DFT results

HSE06+D3(BJ) run on C9H7As3 (P-1, triclinic) finished: computed band gap = 1.3 eV
HSE06 run on Na2TlCl3 (Pmc21, orthorhombic) finished: computed band gap = 4.1 eV
HSE06 run on RbCl3 (R-3m, rhombohedral) finished: computed band gap = 3.9 eV
HISS run on Sr2Y2O5 (P4/mmm, tetragonal) finished: computed band gap = 4.3 eV